Simulation summary

formula & symmetry & method & remark & result \\
\hline
SnBi2Se4 & F222 & GFN1-xTB (tight binding) & - & cell volume (28 atoms) 712.8 Å³ \\
HfZr2TiO8 & Pmm2 & MACE-MPA-0 (machine-learned potential) & - & cell volume V 136.8 Å³; number of atoms in the cell 12; volume per atom 11.40 Å³ \\
K3MgF5 & P4/mmm & DFT-r2SCAN & - & cell volume V 141.9 Å³; number of formula units Z 1 \\
In2Al2PAs3 & Cm & DFT-r2SCAN & - & unit cell volume 398.2 Å³; number of formula units Z 2; volume per atom 24.89 Å³ \\
ScNbOSe3 & P4_2/mmc & r2SCAN+rVV10 & - & conventional cell volume 258.6 Å³; number of formula units Z 2 \\
La17ScZn18Si18 & P-62m & DFT-r2SCAN & - & volume of the conventional unit cell 1206 Å³; number of atoms in the cell 54 \\
NdWN3 & Pna2_1 & r2SCANh & - & conventional cell volume (20 atoms) 251.8 Å³; volume per atom 12.59 Å³ \\
zinc monoxide & - & PW91 & - & unit cell volume 49.36 Å³; number of formula units Z 2; volume per atom 12.34 Å³ \\
Cs5HBr4 & I4/mmm & PET-OMat-S (machine-learned potential) & - & unit cell volume (Z = 2) 966.6 Å³ \\
NiAg3 & I4/mmm & EAM (force field) & - & unit-cell volume 126.8 Å³; number of atoms in the cell 8 \\
Pd5In2 & Cccm & PET-OMat-S (machine-learned potential) & - & unit cell volume 482.9 Å³; number of formula units Z 4 \\
K2TaAsO6 & Fm-3m & DFT-PBE & - & volume of the unit cell (40 atoms) 470.7 Å³ \\
RuCo2Ni2Si10 & R3m & DFT-r2SCAN & - & volume of the conventional unit cell (hexagonal axes, Z = 3) 588.8 Å³ \\
SrAg2Te2 & I4/mmm & DFT-PBEsol & - & volume of the unit cell (10 atoms) 264.6 Å³ \\
silicon(IV) oxide & Pna2_1 & DFT-PBEsol & - & cell volume 159.5 Å³; number of formula units Z 4; volume per atom 13.29 Å³ \\
InGaMgSe4 & R3m & DFT-PBEsol & - & unit cell volume (hexagonal axes, 21 atoms) 530.4 Å³; volume per atom 25.26 Å³ \\
Ni5Al & P4/mmm & DFT-HSE06 & doubtful: the cell isn't fully relaxed & volume of the conventional unit cell 69.42 Å³; number of formula units Z 1 \\
Swarts reagent & Fm-3m & DFT (LDA) & - & cell volume 172.0 Å³; number of formula units Z 4; volume per atom 10.75 Å³ \\
NaLi5P2 & P3m1 & MACE-MPA-0 (machine-learned potential) & - & volume of the unit cell 130.6 Å³; number of formula units Z 1 \\
Ta2TiNbV2C4 & Pm & AM05 & - & volume of the unit cell (Z = 1) 115.5 Å³ \\
Na3Ag3CuF8 & C2/m & DFT-r2SCAN & - & unit cell volume 420.9 Å³; number of formula units Z 2 \\
Ca2NiAl4Ge2 & I4/mmm & DFT-r2SCAN & - & conventional cell volume (Z = 2) 339.8 Å³ \\
Ta2Pd & Fmmm & MS-PBEl & - & unit cell volume (Z = 4) 198.6 Å³ \\
CuNiCo2O4 & P2/m & r2SCAN+U & - & unit cell volume 76.64 Å³; number of atoms in the cell 8 \\
Si3Ge2Sn & I-4m2 & GFN1-xTB (tight binding) & - & cell volume (12 atoms) 288.9 Å³ \\
YHf2Zr & Pmm2 & DFT-PBEsol & - & cell volume (Z = 1) 94.35 Å³; volume per atom 23.59 Å³ \\
RbCu3O4 & P4/mmm & DFT-r2SCAN & - & unit cell volume 128.6 Å³; number of atoms in the cell 8 \\
FeCoNi & I4mm & PET-OMat-S (machine-learned potential) & - & unit cell volume 66.72 Å³; number of atoms in the cell 6 \\
NbTe3 & P2_1/m & r2SCAN+rVV10 & - & unit-cell volume 218.8 Å³; number of atoms in the cell 8 \\
double perovskite Cs2AgFeBr6 & - & DFT-HSE06 & - & unit cell volume (Z = 4) 1300 Å³; volume per atom 32.50 Å³ \\
Cu2S & Pnma & DFT-r2SCAN & - & cell volume 181.7 Å³; number of formula units Z 4 \\
Pt3Ag2B & Cmcm & r2SCAN+D4 & - & unit cell volume (Z = 4) 346.1 Å³ \\